Simulation summary

Crystal & Symmetry & System & Theory & Result & lab value \\
\hline
double perovskite OsCuSr$_2$O$_6$ & - & (101) surface plane, O-terminated, with Sr beneath & DFT-r2SCAN & work function 3.84 eV & - \\
α-zinc phosphide & - & - & MACE-MPA-0 (machine-learned potential) & formation energy -0.20 eV per atom & formation enthalpy -159.1 kJ/mol, or -0.32969 eV/atom (298 K) \\
tetragonal MgLaCa & P4/nmm & - & DFT-r2SCAN & quadrupole coupling size (La) 12.6 MHz; highest NQR line (La) 2.70 MHz; field gradient Vzz (Mg) -0.06 ×10²¹ V/m²; field gradient's asymmetry (Mg) 0.00 & - \\
Na$_{2}$PuSe$_{3}$ & C2/m & - & r2SCAN+rVV10 & nearest neighbours (Pu–Se) 2.82 Å; nearest neighbours (Na–Se) 2.90 Å & - \\